DFT results

## Na$_{2}$Ga$_{2}$GeS$_{6}$ (Fdd2), on the r2SCAN structure
G0W0 and the Bethe-Salpeter equation, for the lowest exciton, which may be dark or indirect results
computed optical gap: 4.04 eV
observed: band gap = 3.29 eV (orthorhombic)

## delafossite AgInO$_{2}$, on the r2SCAN structure
G0W0 and the Wannier-Mott model, for the lowest exciton, which may be dark or indirect results
remark: estimated for the indirect exciton, with the direct one at 2.61 eV, and with the binding by the Wannier–Mott model
computed optical gap: 1.70 eV
observed: band gap = 2.0 eV